Computed values

HSE06 predicts that hexagonal Ti<sub>3</sub>Si<sub>21</sub>N<sub>32</sub> [#174] has a unit cell volume (56 atoms) of 602.6 Å³.
r²SCAN gives NaCoGe2O6 [C2/m] a unit cell volume (20 atoms) of 236.0 Å³.
r²SCAN predicts that wurtzite ZnO has a unit cell volume (4 atoms) of 47.24 Å³.
SevenNet-l3i5 (machine-learned potential) gives Mo4Mn5CrFe2 [C2/m] a unit cell volume (Z = 2) of 297.7 Å³.
HSE06 gives monoclinic Ba<sub>2</sub>HgSOBr<sub>2</sub> [#8] a unit cell volume of 444.0 Å³ and a number of formula units Z of 2.
PBEsol gives B2 Mo<sub>0.5</sub>W<sub>0.5</sub> a unit cell volume of 31.03 Å³, a number of atoms in the cell of 2 and a volume per atom of 15.51 Å³.
r2SCAN+rVV10 predicts that triclinic C<sub>6</sub>Al<sub>2</sub>Cl<sub>10</sub>N<sub>2</sub>S<sub>4</sub> [#2] has a unit cell volume (Z = 1) of 518.4 Å³.
PBEsol gives Be2Mn [P63/mmc] a unit cell volume (Z = 4) of 97.98 Å³ and a volume per atom of 8.165 Å³.
PBEsol gives AgIrCo2 [P4/mmm] a unit cell volume of 51.95 Å³ and a number of atoms in the cell of 4.
r2SCAN+D3(BJ) predicts that rhombohedral Rb<sub>2</sub>AuCl [#166] has a unit cell volume (hexagonal axes, Z = 3) of 454.3 Å³.
r²SCAN gives monoclinic Y<sub>4</sub>N<sub>2</sub>STe<sub>2</sub> [#12] a unit cell volume (Z = 2) of 437.1 Å³ and a volume per atom of 24.28 Å³.
PBE gives calcite-type CoCO<sub>3</sub> a unit cell volume (hexagonal axes) of 286.4 Å³ and a number of atoms in the cell of 30.